First-principles data

At the PBEsol level, Rb4PtAs2 in C2/m, No. 12 shows a unit cell volume of 543.8 Å³, a number of atoms in the cell of 14 and a volume per atom of 38.84 Å³.

According to PBEsol, LiCo2Ni6Ga9As2 in P2/m, No. 10 has a unit cell volume of 268.6 Å³ and a number of formula units Z of 1.

According to HSE06+D3, PbBi2Te4 in R-3m has a cell volume V (hexagonal axes) of 690.5 Å³ and a number of formula units Z of 3.

According to r2SCAN, YZr2N3 in P-3m1 has a cell volume V (Z = 1) of 76.62 Å³ and a volume per atom of 12.77 Å³.

According to PET-OMAD-S (machine-learned potential), Al2B4N3P3 in C222, No. 21 has a cell volume V of 243.0 Å³, a number of formula units Z of 2 and a volume per atom of 10.13 Å³.

At the HSE06 level, Sn3Ge in C2/m, No. 12 shows a conventional cell volume of 511.3 Å³ and a number of formula units Z of 4.

According to PBEsol, SnSi2 in C2/m has a volume of the unit cell of 574.3 Å³ and a number of formula units Z of 8.

At the SevenNet-l3i5 (machine-learned potential) level, Ni2TlS2 in I4/mmm, No. 139 shows a cell volume (Z = 2) of 189.9 Å³.

At the HSE06 level, LuBiC3N6 in R3, No. 146 shows a volume of the unit cell (hexagonal axes) of 542.0 Å³ and a number of formula units Z of 3.

At the SOGGA level, CeFe3B2 in P6/mmm shows a unit cell volume of 63.74 Å³ and a number of atoms in the cell of 6.

At the PBEsol level, NbMnAl2 in Imm2, No. 44 shows a unit-cell volume of 111.1 Å³ and a number of formula units Z of 2.

According to r2SCAN, SrAgTeF in P4/nmm, No. 129 has a cell volume of 182.1 Å³, a number of formula units Z of 2 and a volume per atom of 22.76 Å³.

At the PET-OMAD-S (machine-learned potential) level, ordered Cd0.2Hg0.4Zn0.4S in Imm2, No. 44 shows a volume of the conventional unit cell of 451.9 Å³ and a number of atoms in the cell of 20.

At the PET-OMAD-S (machine-learned potential) level, Zr2Co3Ni in R-3m shows a unit-cell volume (hexagonal axes, 18 atoms) of 237.1 Å³ and a volume per atom of 13.17 Å³.

According to MACE-MPA-0 (machine-learned potential), Rh5Pt4 in I4/mmm has a cell volume of 265.6 Å³ and a number of atoms in the cell of 18.

At the r2SCAN+rVV10 level, CsPbScSe3 in Cmcm, No. 63 shows a conventional cell volume of 829.9 Å³, a number of atoms in the cell of 24 and a volume per atom of 34.58 Å³.